DFT results

compound, space group, theory, result
Pb2ZrSnO6, Pmm2, PBE, conventional cell volume 146.4 Å³; number of atoms in the cell 10
AuMgSr, Pnma, PET-OMat-S (machine-learned potential), cell volume 321.6 Å³; number of formula units Z 4
Cl₆Li₂MnPb, R3̄, r2SCAN+rVV10, "cell volume V (hexagonal axes, 30 atoms) 705.4 Å³"
Al₄Fe₂Rh, P2/m, r²SCAN, conventional cell volume (7 atoms) 98.70 Å³
Ba₄BiKP₂, Cmcm, r2SCAN+rVV10, unit cell volume 1223 Å³; number of formula units Z 4; volume per atom 38.23 Å³
SrNi2As2, P4/nmm, PET-OMat-S (machine-learned potential), volume of the conventional unit cell 174.6 Å³; number of formula units Z 2; volume per atom 17.46 Å³
Gd₂HgPd₄Pt, P4/mmm, r²SCAN, unit cell volume 145.4 Å³; number of atoms in the cell 8; volume per atom 18.17 Å³
Mo₅TiV₆, Cmmm, r²SCAN, volume of the unit cell 345.3 Å³; number of atoms in the cell 24; volume per atom 14.39 Å³
AlIn₂N₆Sc₃, Cm, r²SCAN, cell volume V (Z = 2) 272.8 Å³
K₃LaO₈P₂, P2₁/m, r2SCAN+rVV10, unit cell volume 400.7 Å³; number of atoms in the cell 28
AgMg₂Pt, P4/mmm, r2SCAN+SOC, unit cell volume (4 atoms) 67.07 Å³
HfLi₂MgS₄, I4̄m2, r²SCAN, unit cell volume 280.8 Å³; number of atoms in the cell 16; volume per atom 17.55 Å³